First-principles data

[DFT (r2SCAN)] LaInIrO6 [P-31c, no. 163]: largest magnetic moment from the spin density integrated over an atomic sphere = 1.13 μ_B
[DFT (r2SCAN)] Y3FeC3 [Cmcm, no. 63]: largest magnetic moment from the spin density integrated over an atomic sphere = 1.52 μ_B
[r²SCAN+rVV10] Ba2InTiTe5 [Cmc21, no. 36]: largest magnetic moment from the spin density integrated over an atomic sphere = 0.96 μ_B, ΔE (lowest non-altermagnetic order minus lowest altermagnetic order) = -0.3 meV per magnetic atom
[DFT (r2SCAN)] plutonium(III) oxysulfide [P-3m1, no. 164]: largest magnetic moment from the spin density integrated over an atomic sphere = 4.30 μ_B
[r²SCAN+U+rVV10] Sn2VF6 [C2/m, no. 12]: largest magnetic moment from the spin density integrated over an atomic sphere = 2.23 μ_B
[r²SCAN+rVV10] C7H17Br2MnNO4 [P21, no. 4]: largest magnetic moment from the spin density integrated over an atomic sphere = 4.19 μ_B, splitting between spin-up and spin-down bands averaged over the top 1 eV of filled states = 0.001 eV, mean spin-splitting energy over the first 1 eV of the unoccupied bands = 0.005 eV
[r²SCAN+U] CsVOF3 [Pbam, no. 55]: largest magnetic moment from the spin density integrated over an atomic sphere = 0.73 μ_B, ΔE (lowest non-altermagnetic order minus lowest altermagnetic order) = -7.4 meV per magnetic atom
[DFT (r2SCAN)] Sr2ScNpS6 [P21/c, no. 14]: largest magnetic moment from the spin density integrated over an atomic sphere = 2.33 μ_B
[DFT (r2SCAN)] Ti8SnBi2 [C2/m, no. 12]: largest magnetic moment from the spin density integrated over an atomic sphere = 1.09 μ_B
[DFT (r2SCAN)] FeRh4Al3 [P4/mmm, no. 123]: largest magnetic moment from the spin density integrated over an atomic sphere = 3.42 μ_B
[DFT (r2SCAN)] CrCo6Al5 [Cmmm, no. 65]: largest magnetic moment from the spin density integrated over an atomic sphere = 2.02 μ_B
[r²SCAN+rVV10] Co2TiTe3 [P21/m]: largest magnetic moment from the spin density integrated over an atomic sphere = 1.79 μ_B
[DFT (r2SCAN)] Ti4FeSb2 [I4/mcm, no. 140]: largest magnetic moment from the spin density integrated over an atomic sphere = 1.75 μ_B
[r²SCAN+rVV10] C4H4CuN4O6 [Pmna, no. 53]: largest magnetic moment from the spin density integrated over an atomic sphere = 0.64 μ_B, ΔE (lowest non-altermagnetic order minus lowest altermagnetic order) = -2.5 meV per magnetic atom
[r²SCAN+rVV10] Mn2VS6 [C2/m, no. 12]: largest magnetic moment from the spin density integrated over an atomic sphere = 2.80 μ_B
[r²SCAN+U+rVV10] W6PCl17 [C2, no. 5]: largest magnetic moment from the spin density integrated over an atomic sphere = 1.52 μ_B